Computed values

| formula | space group | method | minimum optical phonon frequency ω_min at the Γ point (imaginary modes negative) [cm^-1] |
|---|---|---|---|
| monoclinic Ba₃Sr₃P₃ICl₂ | No. 8 | HSE12 | 55.44 |